Calculated properties

RhSi2 [Fm-3m] was studied in r2SCAN, where its unit cell volume equals 179.6 Å³ and its number of atoms in the cell equals 12.